DFT results

When Pb4HgBr8 (space group C2/m) is calculated with r2SCAN+rVV10, the nearest neighbours (Pb–Br) is 2.94 Å and the nearest neighbours (Hg–Br) is 3.52 Å.

We ran DFT-r2SCAN on Gd3Si2S8Br (space group C2/c) and found that its nearest neighbours (Si–S) is 2.11 Å, its nearest neighbours (Gd–Br) is 2.86 Å and its nearest neighbours (Gd–S) is 2.86 Å.

When UPu2HfN4 (space group P2/m) is calculated with DFT-r2SCAN, the nearest neighbours (Hf–N) is 2.24 Å, the nearest neighbours (U–N) is 2.31 Å and the nearest neighbours (Pu–N) is 2.51 Å.

We ran r2SCAN+rVV10 on C8H16O5Sn (space group C2/c) and found that its nearest neighbours (H–O) is 0.98 Å, its nearest neighbours (H–C) is 1.09 Å, its nearest neighbours (C–O) is 1.25 Å and its nearest neighbours (Sn–C) is 2.14 Å.

When SrLa2Co3O9 (space group P-1) is calculated with r2SCAN+U, the nearest neighbours (Co–O) is 1.91 Å, the nearest neighbours (La–O) is 2.58 Å and the nearest neighbours (Sr–O) is 2.71 Å.

When Mg3Al (space group Imm2) is calculated with DFT-r2SCAN, the nearest neighbours (Mg–Al) is 3.03 Å.

We ran r2SCAN+rVV10 on Rb2CeYS4 (space group P2/m) and found that its nearest neighbours (Y–S) is 2.77 Å, its nearest neighbours (Ce–S) is 2.86 Å and its nearest neighbours (Rb–S) is 3.29 Å.

When Ba5Al3F19 (space group I4/m) is calculated with DFT-r2SCAN, the nearest neighbours (Al–F) is 1.78 Å, the nearest neighbours (Ba–F) is 2.49 Å and the nearest neighbours (F–F) is 2.49 Å.

When FrNa2BS3 (space group Pmmn) is calculated with r2SCAN+rVV10, the nearest neighbours (B–S) is 1.81 Å, the nearest neighbours (Na–S) is 2.75 Å and the nearest neighbours (Fr–S) is 3.57 Å.

When Sr3MgIn2 (space group Cmmm) is calculated with DFT-r2SCAN, the nearest neighbours (Sr–In) is 3.45 Å and the nearest neighbours (Sr–Mg) is 3.54 Å.

When CsAcSnSe3 (space group P21/m) is calculated with r2SCAN+rVV10, the nearest neighbours (Sn–Se) is 2.64 Å, the nearest neighbours (Ac–Se) is 3.06 Å and the nearest neighbours (Cs–Se) is 3.62 Å.

When Ca2Pd7InP3 (space group I-4m2) is calculated with DFT-r2SCAN, the nearest neighbours (Pd–P) is 2.31 Å, the nearest neighbours (Pd–In) is 2.84 Å, the nearest neighbours (Pd–Pd) is 2.84 Å and the nearest neighbours (Ca–P) is 3.03 Å.